Simulation summary

Compound; Symmetry; System; Functional; Remark; Result
monoclinic beta-molybdenum trioxide; -; free holes; r2SCAN + SOC; -; "Seebeck coefficient at 600 K (doping 1e+18 per cm³) 818 μV/K; Seebeck coefficient at 600 K (doping 1e+19 per cm³) 619 μV/K; Seebeck coefficient at 600 K (doping 1e+20 per cm³) 421 μV/K; Seebeck coefficient at 600 K (doping 1e+21 per cm³) 222 μV/K"
ordered GeTe₀.₅Se₀.₅; R-3m; conduction electrons; r2SCAN + SOC; The undoped crystal's own electrons and holes change the coefficient by 10 μV/K or more up to 10¹⁸ per cm³ at 300 K, up to 10¹⁹ at 600 K and up to 10²⁰ at 900 K, and the second set's often at heavier doping and lower temperature too. Those values, of which some even have their sign reversed, hang on the gap, and on giving electrons and holes the same relaxation time. r2SCAN usually makes a gap too narrow. HSE06 gives these bands a gap of 0.44 eV; "Seebeck coefficient at 600 K (doping 1e+18 per cm³) 21 μV/K; Seebeck coefficient at 600 K (doping 1e+19 per cm³) -347 μV/K; Seebeck coefficient at 600 K (doping 1e+20 per cm³) -279 μV/K; Seebeck coefficient at 600 K (doping 1e+21 per cm³) -158 μV/K"
K₂Au₂SnS₄ (potassium gold tin sulfide); P-1; conduction electrons; r2SCAN + SOC; -; "Seebeck coefficient at 600 K (doping 1e+18 per cm³) -505 μV/K; Seebeck coefficient at 600 K (doping 1e+19 per cm³) -310 μV/K; Seebeck coefficient at 600 K (doping 1e+20 per cm³) -138 μV/K; Seebeck coefficient at 600 K (doping 1e+21 per cm³) -70 μV/K"
InAl(BO₃)₂; R-3; conduction electrons; HSE06 + SOC; -; "Seebeck coefficient at 600 K (doping 1e+18 per cm³) -525 μV/K; Seebeck coefficient at 600 K (doping 1e+19 per cm³) -329 μV/K; Seebeck coefficient at 600 K (doping 1e+20 per cm³) -149 μV/K; Seebeck coefficient at 600 K (doping 1e+21 per cm³) -41 μV/K"
Hf₂TlC MAX phase; -; conduction electrons; r2SCAN + SOC; The undoped crystal's own electrons and holes change the coefficient by 10 μV/K or more up to 10²¹ per cm³ at 300 K, up to 10²¹ at 600 K and up to 10²¹ at 900 K, and the second set's often at heavier doping and lower temperature too. Those values, of which some even have their sign reversed, hang on the overlap, and on giving electrons and holes the same relaxation time. r2SCAN can close a real gap. HSE06 gives these bands no gap; "Seebeck coefficient at 600 K (doping 1e+18 per cm³) 12 μV/K; Seebeck coefficient at 600 K (doping 1e+19 per cm³) 12 μV/K; Seebeck coefficient at 600 K (doping 1e+20 per cm³) 12 μV/K; Seebeck coefficient at 600 K (doping 1e+21 per cm³) 9 μV/K"
LaGaTeO₆; P-31c; conduction electrons; r2SCAN + SOC; -; "Seebeck coefficient at 600 K (doping 1e+18 per cm³) -518 μV/K; Seebeck coefficient at 600 K (doping 1e+19 per cm³) -322 μV/K; Seebeck coefficient at 600 K (doping 1e+20 per cm³) -146 μV/K; Seebeck coefficient at 600 K (doping 1e+21 per cm³) -35 μV/K"
RbNdSe₂ (rubidium neodymium selenide); R-3m; conduction electrons; HSE06 hybrid DFT; -; "Seebeck coefficient at 600 K (doping 1e+18 per cm³) -618 μV/K; Seebeck coefficient at 600 K (doping 1e+19 per cm³) -421 μV/K; Seebeck coefficient at 600 K (doping 1e+20 per cm³) -229 μV/K; Seebeck coefficient at 600 K (doping 1e+21 per cm³) -80 μV/K"
CuIn₂PSe₂; I-4m2; conduction electrons; HSE06 + SOC; -; "Seebeck coefficient at 600 K (doping 1e+18 per cm³) -276 μV/K; Seebeck coefficient at 600 K (doping 1e+19 per cm³) -115 μV/K"